{"formula": "O7Sb4", "sg": "P-1, triclinic", "xc": "HSE", "lowest optical phonon at the zone centre (negative if imaginary) [cm⁻¹]": 12.59}
{"formula": "Ba4N2S2Sr", "sg": "C2/m, monoclinic", "xc": "r²SCAN", "remark": "doubtful", "static dielectric constant": 22.8}
{"formula": "Bi2TeZn", "sg": "R3m, rhombohedral", "case": "at the lattice parameters of ZnSb2Te", "xc": "BEEF-vdW", "bulk modulus [GPa]": 36}
{"formula": "pentacopper silicide (Cu5Si)", "sg": "P-62m, hexagonal", "xc": "vdW-DF3-opt2", "density of states within about 0.2 eV of the Fermi level [states/eV per atom]": 0.320}
{"formula": "chalcopyrite-type zinc germanium phosphide", "xc": "an optimally tuned hybrid (PBE-based, with a spin-orbit correction)", "calculated excess of the least direct gap over the band gap, by the optimally tuned hybrid [eV]": 0.16}
{"formula": "As2CaCdSr", "sg": "Cmc21, orthorhombic", "xc": "r²SCAN+rVV10", "field gradient Vzz (Sr) [×10²¹ V/m²]": 3.55, "field gradient's asymmetry (Sr)": 0.15, "quadrupole coupling size (Sr) [MHz]": 26.2, "highest NQR line (Sr) [MHz]": 4.35, "field gradient Vzz (Ca) [×10²¹ V/m²]": 1.27, "field gradient's asymmetry (Ca)": 0.21}
{"formula": "CrB-type vanadium monoboride", "sg": "Cmcm, orthorhombic", "case": "uniaxial strain ∥ [010]: -2.4%, transverse dimensions constant", "xc": "r²SCAN", "mean distance to the nearest neighbour [Å]": 1.998, "shortest distance from V to its first shell of neighbours [Å]": 2.216, "longest distance from V to its first shell of neighbours [Å]": 2.259}
{"formula": "Cr3F12NaTl2", "sg": "C2/m, monoclinic", "xc": "r²SCAN+U", "electron density of states mass [m_e]": 8.5, "effective density of conduction states at 300 K [per cm³]": 6.3e+20, "distance to the next conduction band of its spin [eV]": 0.16, "hole mass [m_e]": 22, "hole density of states mass [m_e]": 13, "effective density of valence states at 300 K [per cm³]": 1.1e+21}
{"formula": "cubic MgAl2O4(100)/tetragonal ZnAl2Se4(100) heterojunction", "xc": "r²SCAN+rVV10 with HSE06 band edges", "valence offset (film less substrate) [eV]": -2.72, "conduction offset (film less substrate) [eV]": 1.32}
{"formula": "copper aluminum ditelluride (CuAlTe2)", "sg": "P21/c, monoclinic", "xc": "r²SCAN+rVV10", "energy above competing phases [meV/atom]": 62}
{"formula": "LuCuS2", "sg": "P3m1", "case": "at 600 K", "xc": "r²SCAN", "lattice thermal conductivity (a) [W/(m K)]": 2.6, "lattice thermal conductivity (b) [W/(m K)]": 2.6, "lattice thermal conductivity (c) [W/(m K)]": 2.0}
{"formula": "AlAsGa3N3", "sg": "P3m1, trigonal", "xc": "r²SCAN-L", "density of states within about 0.2 eV of the Fermi level [states/eV per atom]": 0.122}